Calculated properties

Crystal  Space group  Case  Theory  Remark  Result
orthorhombic La-Mg-Ga compound La₈MgGa₂  Immm  -  r²SCAN  -  volume 31.6 Å³/atom
rhombohedral ScSbSe₃  R3m  temperature: 600, bands: hse06, carriers: electrons, doping: 19  AMSET without the carriers' screening of phonons (r2SCAN's bands fitted to HSE06's, with spin-orbit coupling)  -  Seebeck coefficient with 10¹⁹ electrons per cm³ at 600 K by AMSET -320 μV/K; peak power factor with electrons at 600 K by AMSET 5.7 μW/(cm K²); peak power factor with electrons at 600 K by AMSET along the best axis 9.0 μW/(cm K²); ratio of the best axis's peak power factor with electrons at 600 K by AMSET to the worst axis's at that doping 1.1; peak figure of merit with electrons at 600 K for an assumed lattice 0.21
CuSbAs2  I-42d  -  PBEsol  -  lowest optical phonon at the zone centre (negative if imaginary) 57.73 cm⁻¹
hexagonal TcBaO₃  -  calculated at 300 K  r²SCAN  -  lattice thermal conductivity 5.4 W/(m K); isotopically pure lattice thermal conductivity 5.5 W/(m K); lattice thermal conductivity in 100 nm grains 3.7 W/(m K); lattice thermal diffusivity 2.2 mm²/s; isochoric heat capacity 2.47 MJ/(m³ K); heat capacity weighted anharmonic linewidth percent of frequency 1.4
monoclinic ScCsH₂As₂O₈  P2₁/c  -  r²SCAN  -  formation energy -1.92 eV/atom
2H-MoS₂  -  substitutional phosphorus impurity at the sulfur site neighboring a substitutional selenium impurity at the sulfur site  HSE06  P_S–Se_S(-1) has its parts in two layers  binding energy (positive if they attract) (P_S(-1) + Se_S(0) → P_S–Se_S(-1)) 0.03 eV
orthorhombic Nb-Ni-Rh compound NbNiRh  Amm2  -  r²SCAN  -  colour CIELAB (L*) 80; colour CIELAB (a*) 0.00; colour CIELAB (b*) 0.00; colour CIELAB (C*) 1
monoclinic magnesium manganese vanadium oxide MgMnV₄O₁₂  C2  -  r2SCAN+U shifted to the HSE06 gap  -  refractive index at long wavelengths 2.09; electronic permittivity 4.39; refractive index at 589 nm 2.21; birefringence at long wavelengths 0.139; birefringence at 589 nm 0.173; Abbe number 9.5
SrRuO3  C2/m  -  r²SCAN  -  rms displacement along one axis at 298 K (Sr) 0.079 Å; rms displacement along one axis at 298 K (Ru) 0.053 Å; rms displacement along one axis at 298 K (O) 0.073 Å
monoclinic magnesium gallium vanadium oxide MgGa₂V₃O₈  C2/m  -  r2SCAN+U  -  mean Bader charge (Mg) 1.75 e; mean Bader charge (Ga) 1.93 e; mean Bader charge (V) 1.81 e; mean Bader charge (O) -1.38 e
orthorhombic cesium terbium zinc selenide CsTbZnSe₃  Cmcm  -  r2SCAN+rVV10  -  rms displacement along one axis at 0 K (Cs) 0.049 Å; rms displacement along one axis at 0 K (Tb) 0.037 Å; rms displacement along one axis at 0 K (Zn) 0.049 Å; rms displacement along one axis at 0 K (Se) 0.043 Å
PbGdF5  C2/c  -  r²SCAN  -  electron effective mass 0.91 m_e
rutile SnO₂  -  substitutional germanium impurity at the oxygen site, 25% Ge doping  r²SCAN  doubtful  refractive index at 589 nm 2.349
Ba3Si6O12N2  P-3  -  r²SCAN  -  rms displacement at 298 K (N, c) 0.100 Å; rms displacement at 298 K (N, perpendicular to c) 0.065 Å
monoclinic barium aluminum tungsten nitride Ba₃AlWN₅  P2₁/c  -  r²SCAN  -  density 6.31 g/cm³; cohesive energy 5.38 eV/atom
FeLiSi₂O₆ pyroxene  P2₁/c  -  r2SCAN+U  -  shear modulus 67.7 GPa; Young's modulus 164 GPa; Poisson ratio 0.21; density 3.43 g/cm³; hydrostatic bulk modulus 92.4 GPa; universal anisotropy index 0.28
BaSnO₃(110) (Pm-3m) on top of InGaAs₂(100) (P-4m2) [zincblende (110)], fit 2  -  -  r2SCAN+rVV10  -  work of separation 1.37 J/m²; shortest distance across 1.93 Å; interface dipole -0.777 eV
CH7N7O4  P-1  -  r2SCAN+rVV10  -  elastic constant (C24) 1.7 GPa; elastic constant (C25) -1.4 GPa; elastic constant (C26) 0.5 GPa; elastic constant (C34) -10.4 GPa; elastic constant (C35) -0.5 GPa; elastic constant (C36) -0.2 GPa
orthorhombic Ag₃SbSe₄  Pmn2₁  -  r2SCAN+rVV10  -  volume 26.1 Å³/atom
C3H4KN3O4  C2/m  -  r2SCAN+rVV10 shifted to the HSE06 gap  -  refractive index at long wavelengths 1.66; electronic permittivity 2.74; refractive index at 589 nm 1.68; birefringence at long wavelengths 0.330; birefringence at 589 nm 0.355; Abbe number 41
tetragonal Sc-Zr-Zn compound ScZr₂Zn₅  I4/mmm  -  r²SCAN  -  mean Bader basin volume (Sc) 11.4 Å³; mean Bader basin volume (Zr) 16.7 Å³; mean Bader basin volume (Zn) 18.3 Å³
monoclinic SnCdAsP  Cc  calculated at 300 K  r2SCAN+rVV10  -  lattice thermal conductivity 10 W/(m K); isotopically pure lattice thermal conductivity 11 W/(m K); lattice thermal conductivity in 100 nm grains 3.6 W/(m K); lattice thermal diffusivity 7.1 mm²/s; isochoric heat capacity 1.45 MJ/(m³ K); heat capacity weighted anharmonic linewidth percent of frequency 1.1
monoclinic Sr-Au-Ga compound Sr₂Au₂Ga  C2/m  -  r²SCAN  -  calculated band gap with spin-orbit coupling 0.00 eV
orthorhombic yttrium magnesium indium sulfide YMgInS₄  Imma  yttrium antisite on the indium site, at the allowed chemical potentials that minimize its formation energy  r2SCAN with HSE06 band edges  -  formation energy with Fermi level at valence band top (charge +2) 0.69 eV; formation energy with Fermi level at valence band top (charge 0) 0.61 eV